r²SCAN+DMFT at 600 K with a fixed double counting run on Ti2CN [P4/mmm] finished: magnetic-ion contribution to the states at the poorer edge of the DMFT gap (0 if there is no gap or a wide band sets it) = 0.00 %